At the DFT-r2SCAN level, Li2Ti2Ni2GaAl in P-4m2 shows an abs(CQ) for Ni of 1.80 MHz, a position of the highest-frequency peak in the nickel NQR spectrum of 1.02 MHz, a principal component of the electric field gradient at the gallium site of 0.34 ×10²¹ V/m², a Ga-site field-gradient asymmetry parameter of 0.00, an abs(CQ) for Ga of 1.40 MHz and a position of the highest-frequency peak in the gallium NQR spectrum of 0.701 MHz.

At the DFT-r2SCAN level, Sc6ZnSb2 in P-62m, no. 189 shows an abs(CQ) for Sb of 16.0 MHz and a position of the highest-frequency peak in the antimony NQR spectrum of 4.81 MHz.

At the DFT-r2SCAN level, HfCo3B2 in P6/mmm, no. 191 shows an abs(CQ) for Co of 29.2 MHz, a position of the highest-frequency peak in the cobalt NQR spectrum of 6.08 MHz, a principal component of the electric field gradient at the boron site of -0.73 ×10²¹ V/m², a B-site field-gradient asymmetry parameter of 0.00, an abs(CQ) for B of 0.719 MHz and a position of the highest-frequency peak in the boron NQR spectrum of 0.360 MHz.

At the DFT-r2SCAN level, PdInGa in Pnma shows an abs(CQ) for In of 82.7 MHz, a position of the highest-frequency peak in the indium NQR spectrum of 13.2 MHz, a principal component of the electric field gradient at the gallium site of -2.02 ×10²¹ V/m², a Ga-site field-gradient asymmetry parameter of 0.29, an abs(CQ) for Ga of 8.35 MHz and a position of the highest-frequency peak in the gallium NQR spectrum of 4.23 MHz.

At the r²SCAN+rVV10 level, Rb4EuBr6 in R-3c, no. 167 shows an abs(CQ) for Br of 18.6 MHz and a position of the highest-frequency peak in the bromine NQR spectrum of 10.6 MHz.

At the DFT-r2SCAN level, LiLu(CO3)2 in R-3, no. 148 shows an abs(CQ) for Lu of 706 MHz, a position of the highest-frequency peak in the lutetium NQR spectrum of 151 MHz, a principal component of the electric field gradient at the carbon site of 3.07 ×10²¹ V/m², a C-site field-gradient asymmetry parameter of 0.00, a principal component of the electric field gradient at the oxygen site of 12.2 ×10²¹ V/m² and an O-site field-gradient asymmetry parameter of 0.92.

According to DFT-r2SCAN, Rh2AgGa2 in P4/mbm, no. 127 has an abs(CQ) for Ga of 17.1 MHz and a position of the highest-frequency peak in the gallium NQR spectrum of 9.01 MHz.

At the r²SCAN+rVV10 level, CsLiBaI4 in P2_1/m, no. 11 shows an abs(CQ) for Li of 0.026 MHz, a position of the highest-frequency peak in the lithium NQR spectrum of 0.013 MHz, a principal component of the electric field gradient at the barium site of -5.68 ×10²¹ V/m², a Ba-site field-gradient asymmetry parameter of 0.98, an abs(CQ) for Ba of 32.4 MHz and a position of the highest-frequency peak in the barium NQR spectrum of 18.6 MHz.

According to r²SCAN+rVV10, BaMg2Sb2 in P-3m1 has an abs(CQ) for Mg of 0.052 MHz, a position of the highest-frequency peak in the magnesium NQR spectrum of 0.016 MHz, a principal component of the electric field gradient at the antimony site of -0.89 ×10²¹ V/m², a Sb-site field-gradient asymmetry parameter of 0.00, an abs(CQ) for Sb of 11.7 MHz and a position of the highest-frequency peak in the antimony NQR spectrum of 3.52 MHz.

At the DFT-r2SCAN level, Ta2VGa2 in P4/mbm, no. 127 shows an abs(CQ) for V of 1.73 MHz, a position of the highest-frequency peak in the vanadium NQR spectrum of 0.371 MHz, a principal component of the electric field gradient at the gallium site of -1.92 ×10²¹ V/m², a Ga-site field-gradient asymmetry parameter of 0.67, an abs(CQ) for Ga of 7.93 MHz and a position of the highest-frequency peak in the gallium NQR spectrum of 4.25 MHz.

At the DFT-r2SCAN level, MoNiRu2 in P4/mmm shows an abs(CQ) for Ni of 1.00 MHz, a position of the highest-frequency peak in the nickel NQR spectrum of 0.501 MHz, a principal component of the electric field gradient at the ruthenium site of 3.96 ×10²¹ V/m², a Ru-site field-gradient asymmetry parameter of 0.03, an abs(CQ) for Ru of 44.1 MHz and a position of the highest-frequency peak in the ruthenium NQR spectrum of 13.2 MHz.

At the DFT-r2SCAN level, Rb2ZnCl2F2 in I4/mmm, no. 139 shows an abs(CQ) for Zn of 16.5 MHz, a position of the highest-frequency peak in the zinc NQR spectrum of 4.96 MHz, a principal component of the electric field gradient at the chlorine site of 10.5 ×10²¹ V/m², a Cl-site field-gradient asymmetry parameter of 0.00, an abs(CQ) for Cl of 20.7 MHz and a position of the highest-frequency peak in the chlorine NQR spectrum of 10.4 MHz.

At the r²SCAN+rVV10 level, Rb3OBr in Pnma, no. 62 shows an abs(CQ) for Br of 19.6 MHz and a position of the highest-frequency peak in the bromine NQR spectrum of 10.1 MHz.

According to r²SCAN+U, MnCrTeO6 in C2/c, no. 15 has an abs(CQ) for Cr of 4.28 MHz, a position of the highest-frequency peak in the chromium NQR spectrum of 2.26 MHz, a principal component of the electric field gradient at the tellurium site of -11.9 ×10²¹ V/m² and a Te-site field-gradient asymmetry parameter of 0.25.

At the DFT-r2SCAN level, Ti3Nb3Sn2 in R32, no. 155 shows an abs(CQ) for Nb of 58.3 MHz, a position of the highest-frequency peak in the niobium NQR spectrum of 9.72 MHz, a principal component of the electric field gradient at the tin site of 0.16 ×10²¹ V/m² and a Sn-site field-gradient asymmetry parameter of 0.00.

According to DFT-r2SCAN, VCo5Ga2 in I4/mmm has an abs(CQ) for Ga of 14.7 MHz and a position of the highest-frequency peak in the gallium NQR spectrum of 7.36 MHz.